DFT results

When NiMn2S4 in Fd-3m is calculated with HSE06, the theoretical single-spin-channel band gap is 1.70 eV.

When Cu6InO8Cl in Fm-3m is calculated with HSE06, the theoretical single-spin-channel band gap is 2.46 eV.

We ran HSE06 on Ba2NiO4 in I4/mmm and found that its theoretical single-spin-channel band gap is 2.85 eV.

We ran HSE06 on Li$_{2}$FeOsO$_{6}$ in R3 and found that its theoretical single-spin-channel band gap is 2.43 eV.

We ran HSE06 on Co$_{3}$Te$_{8}$ in R-3 and found that its theoretical single-spin-channel band gap is 0.47 eV.

When BaTi$_{4}$S$_{8}$ in R-3m is calculated with HSE06, the theoretical single-spin-channel band gap is 1.31 eV.

We ran HSE06 on Li$_{2}$CaYF$_{8}$ in I-4 and found that its theoretical single-spin-channel band gap is 10.61 eV.

When Rb$_{3}$Li$_{2}$MgF$_{9}$ in P-3m1 is calculated with HSE06, the theoretical single-spin-channel band gap is 9.96 eV.

When Na$_{3}$NiRh$_{3}$O$_{8}$ in R-3m is calculated with HSE06, the theoretical single-spin-channel band gap is 3.61 eV.

We ran HSE06 on Na$_{2}$Tl$_{2}$IrO$_{6}$ in C2/m and found that its theoretical single-spin-channel band gap is 1.54 eV.

When Ba$_{3}$MnAmS$_{6}$ in R-3c is calculated with HSE06, the theoretical single-spin-channel band gap is 3.19 eV.

When RbCaPu$_{2}$Cl$_{8}$ in P2/m is calculated with HSE06, the theoretical single-spin-channel band gap is 6.60 eV.